First-principles data

NaCl-type PTh / r2SCAN meta-GGA / superconducting energy gap 0.020 meV / London penetration depth λ_L 41 nm / SC coherence length (ξ) 5200 nm / electronic heat capacity coefficient renormalised by electron-phonon coupling 4.4 mJ/(K² mol of formula units) / DOS at E_F summed over both spin channels 0.68 per eV per atom / ω_p 5.7 eV